BiTl2FeO6 [R3]; PBEsol+U (remark: not the ground state); magnetic moment: 5.0 μB per formula unit
GeSi [R-3m]; r2SCAN+rVV10; net magnetic moment: 0.00 μB per formula unit
Mo2S4V [C2/m]; PBEsol+SOC (remark: other calculations of this phase find no net moment); magnetic moment per formula unit: 2.30 μB
Ca5Ga2N4 [Cmce]; r2SCAN meta-GGA; magnetic moment: 0.69 μB/formula unit